Simulation summary

Q: What does r²SCAN give for La2Ni2Ga in P4/mbm, No. 127?
A: The colour CIELAB (L*) is 80, the colour CIELAB (a*) is -1, the colour CIELAB (b*) is 1 and the colour CIELAB (C*) is 1.

Q: What does r²SCAN give for ZrAgZn2 in Fm-3m, No. 225 (remark: metallic, and in good metals electrons carry most of the heat)?
A: The electronic thermal conductivity by Wiedemann Franz at 300 K is 26 W/(m K), the bulk over shear modulus is 2.63, the longitudinal sound speed is 4.57 km/s, the transverse sound speed is 2.30 km/s, the mean sound speed is 2.58 km/s, the Debye temperature is 301 K and the minimum lattice thermal conductivity is 0.78 W/(m K).

Task: estimate the r2SCAN+rVV10 with HSE06 band edges result for an As vacancy defect in Ca8AsP3I4 in R-3m, No. 166 (at the chemical potential limit most favorable to the defect) (remark: further charges may be stable).
Answer: formation energy with Fermi level at valence band top (charge +3) -2.16 eV, formation energy with Fermi level at valence band top (charge +2) -2.26 eV and formation energy with Fermi level at valence band top (charge +1) -1.33 eV

Q: What does r2SCAN+rVV10 give for Ba2CaPd3Sb4 in P-4m2, No. 115?
A: The bulk modulus is 66 GPa.

Q: What does N12 give for MgCd2STe2 in P3m1, No. 156?
A: The lowest optical phonon at the zone centre (negative if imaginary) is 28.79 cm⁻¹.

Q: What does r2SCAN+rVV10 give for Rb6AuI2Br3 in C2/m, No. 12?
A: The hole mass (along b) is 1.9 m_e.

Task: estimate the HSE06 result for NiTi2NbN5 in C2/m.
Answer: largest atomic moment 1.59 μB, magnetisation 0.00 T and lead of parallel spins over the best other order -18 meV per magnetic atom

Q: What does HSE06 give for V3Sb(PO4)4 in Pm, No. 6?
A: The calculated least direct gap is 2.93 eV and the calculated band gap with spin-orbit coupling is 2.81 eV.